DFT results

crystal, theory, remark, result
P63/mmc Zn(0001) on R-3 CaSnO3(0001), r2SCAN+rVV10 with HSE06 band edges, this method failed a lab check: a barrier's change between two metals on one substrate, n-type Schottky barrier 1.39 eV; p-type Schottky barrier 3.42 eV
4H-SiC/La0.6Si0.4O1.46N0.16 interface, r2SCAN with hybrid band edges, a learned potential made the glass; this method failed a lab check: barrier for electrons, conduction-edge offset (La0.6Si0.4O1.46N0.16 relative to 4H-SiC) 1.298 eV
orthorhombic SrSi6N8(100) contacted by tetragonal MoSi2(001), r2SCAN+rVV10 with HSE06 band edges, this method failed a lab check: a barrier's change between two metals on one substrate, n-type Schottky barrier 1.58 eV; p-type Schottky barrier 2.86 eV
tetragonal ZnP2(001) contacted by hexagonal Ti2AlC(0001), r2SCAN+rVV10 with HSE06 band edges, this method failed a lab check: a barrier's change between two metals on one substrate, n-type Schottky barrier 0.89 eV; p-type Schottky barrier 1.23 eV
"Sc3Si5 on Si(001), with segregated Sb", r2SCAN with HSE06 band edges, this method failed its lab check, n-type Schottky barrier 0.06 eV; p-type Schottky barrier 1.06 eV
Pm-3m LaB6(111) on P63/mmc MgMoN2(0001), r2SCAN+rVV10 with HSE06 band edges, this method failed a lab check: a barrier's change between two metals on one substrate, n-type Schottky barrier 1.49 eV; p-type Schottky barrier -0.215 eV
tetragonal ZnSnAs2(110) contacted by cubic Pd3Sn(110), r2SCAN+rVV10 with HSE06 band edges, this method failed a lab check: a barrier's change between two metals on one substrate, n-type Schottky barrier 0.35 eV; p-type Schottky barrier 0.29 eV
ZrN on AlGaN2(0001), r2SCAN with HSE06 band edges, this method failed its lab check, n-type Schottky barrier 1.79 eV; p-type Schottky barrier 2.40 eV